Calculated properties

Ba2RuH6 (space group Fm-3m) by r²SCAN -> static dielectric constant 10.7
Li2AlInSe4 (space group I-4) by r²SCAN+D4 -> static dielectric constant 7.6
Nd2SiO5 (space group P21/c) by r²SCAN -> static dielectric constant 12.7
In2S5 (space group Cc) by r²SCAN and r²SCAN+rVV10 -> static dielectric constant 21.6
BeSnP2 (space group I-42d) by r²SCAN -> static dielectric constant 11.8
La2AlInO6 (space group R-3) by PBEsol -> static dielectric constant 34.3
Zn6S2TeSe3 (space group P1) by PBEsol -> static dielectric constant 10.3
CdAlAsSe (space group Pca21) by r²SCAN -> static dielectric constant 10.3